Compound, Symmetry, Theory, Result
Mg3PdAg2, P4/mmm, r2SCAN, ρλ along the worst axis 11.3 ×10⁻¹⁶ Ω m²
Cs2HgOH, P21/m, r²SCAN+rVV10, ρλ along the worst axis 221 ×10⁻¹⁶ Ω m²
Al1 C2 Cr4 In1, "P-6m2, hexagonal", r2SCAN, ρλ along the worst axis 112 ×10⁻¹⁶ Ω m²; spin polarization P of the electric current 21 %
Bi2 Ca1 Pd1, "Cmcm, orthorhombic", r²SCAN+rVV10, ρλ along the worst axis 30.0 ×10⁻¹⁶ Ω m²
Au8 Cu2 In1, "C2/m, monoclinic", r2SCAN, ρλ along the worst axis 11.2 ×10⁻¹⁶ Ω m²
Cu1 Ga2 Ir1 La1, "P4/nmm, tetragonal", r2SCAN, ρλ along the worst axis 17.6 ×10⁻¹⁶ Ω m²
Al5 Cu5 Y2, "Pmmm, orthorhombic", r2SCAN, ρλ along the worst axis 16.4 ×10⁻¹⁶ Ω m²
In2 P1 Pd3, "Cmcm, orthorhombic", r2SCAN, ρλ along the worst axis 18.5 ×10⁻¹⁶ Ω m²
Sc2AgIn, P4/mmm, r2SCAN, ρλ along the worst axis 14.0 ×10⁻¹⁶ Ω m²
WMo, P21/m, r2SCAN, ρλ along the worst axis 7.84 ×10⁻¹⁶ Ω m²
Au2 C3 N3 Ti8, "P-3m1, trigonal", r2SCAN, ρλ along the worst axis 80.2 ×10⁻¹⁶ Ω m²
Cu1 Ga2 In1, "Cmcm, orthorhombic", r2SCAN, ρλ along the worst axis 10.2 ×10⁻¹⁶ Ω m²